crystal; space group; system; functional; remark; result; experiment
Ca6RuO8; I4/mmm; neutral Ru-on-Ca antisite, supercell of 30 atoms; PBEsol; doubtful: the average over energy may be far from the value at the Fermi level itself, and can even change the other way; "average DOS within approximately ±0.4 eV of the Fermi level 0.363 states/eV per atom; spin polarisation in the vicinity of the Fermi level -60.13 %"; -
In5As3S3; Pmm2; T/K = 600; r²SCAN+rVV10; -; "phonon frequency below which 50% of the heat is carried 29 cm⁻¹; phonon frequency below which 90% of the heat is carried 77 cm⁻¹"; -
InAsO4; Cmcm; -; HSE06; -; ΔEf -1.46 eV/atom; InAsO4 (phase not stated): formation enthalpy -1.69 eV/atom (298 K)
K2EuGeSe5; P21/c; -; RPBE; it relaxed far from the starting structure; ΔEf -0.98 eV/atom; -
Ti5V3C2N2; Cm; substitutional O on the C site (next to 3 Ti and 3 V), substituted fraction x = 1/4; PBEsol; -; ΔE_sub -2.90 eV; -
Pb9TiO11; P4; electrons; r²SCAN with spin–orbit coupling; -; max. power factor/τ (Seebeck magnitude ≥ 100 μV/K, T = 300 K) 4.6 ×10¹⁰ W/(m K² s); -
Y7GeS5; Cmcm; -; r²SCAN; -; "Y 4d contribution to N(EF) in states per eV per Y atom 0.75; Ge 4s contribution to N(EF) in states per eV per Ge atom 0.010; Ge 4p contribution to N(EF) in states per eV per Ge atom 0.084; S 3p contribution to N(EF) in states per eV per S atom 0.061"; -
Rb2CrH5; P4/mmm; -; r²SCAN; -; "density of states effective mass for electrons 2.3 m_e; 300 K effective density of conduction-band states NC 8.9e+19 per cm³; separation between the lowest conduction band and the next one of the same spin 0.67 eV; hole density-of-states effective mass 30 m_e; effective density of states at the valence band edge at room temperature 4.2e+21 per cm³; splitting between the top valence band and the next same-spin band 0.08 eV"; -
TiRuNi3Ga3; Amm2; -; PBEsol; -; "ρ 8.828 g/cm3; average nearest-neighbour interatomic distance 2.493 angstrom; unit-cell edge length a 4.164 angstrom; lattice constant b 8.480 angstrom; cell length c 5.691 angstrom; ⟨d⟩ from the Ga site to its 14 NNs 2.709 angstrom"; -
TeP2O6F2; P-3; biaxial ε∥ = -1%, (0001) plane; r²SCAN+D3(BJ); -; V/N 14.1 Å3/atom; -
CaNb2O4; Pbcm; -; r²SCAN; -; "pressure coefficient dω/dp of the highest optical phonon 4.1 cm-1/GPa; Grueneisen coefficient of the highest-lying vibrational mode 0.94; γ_min for phonon modes with ω ≥ 50 cm-1 0.59; incompressibility 164 GPa"; -
HfFePt2; I4/mmm; -; r²SCAN; -; "EFG asymmetry parameter η at the Hf site 0.00; main component Vzz of the EFG tensor at Fe 7.67 ×10²¹ V/m²; EFG asymmetry parameter η at the Fe site 0.00"; -